First-principles data

Compound  Symmetry  Functional  Remark  Result
Ca2SnTe3  Immm  r2SCAN with spin–orbit coupling  The undoped crystal's own electrons and holes change the coefficient by 10 μV/K or more up to 10¹⁸ per cm³ at 900 K, and the second set's often at heavier doping and lower temperature too. Those values hang on the gap, and on giving electrons and holes the same relaxation time. r2SCAN usually makes a gap too narrow. HSE06 gives these bands a gap of 1.51 eV  S_a (undoped, 600 K) -336 μV/K; S_a (undoped, 900 K) -99 μV/K; thermoelectric power of the undoped crystal parallel to the b axis at 600 K -424 μV/K; thermoelectric power of the undoped crystal parallel to the b axis at 900 K -298 μV/K; intrinsic Seebeck coefficient along the c axis at 600 K 649 μV/K; intrinsic Seebeck coefficient along the c axis at 900 K 400 μV/K
AuBr  P42/ncm  r2SCAN with spin–orbit coupling  -  S_a (undoped, 900 K) 363 μV/K; intrinsic Seebeck coefficient along the c axis at 900 K -1126 μV/K